| Formula | Space group | Method | Result |
|---|---|---|---|
| BiIn3Te6 | No. 14 | r²SCAN+rVV10 | total magnetic moment 0.00 μB/formula unit |
| Nb3Pd4C3 | P21/m | r2SCAN | magnetic moment per formula unit 0.00 μB |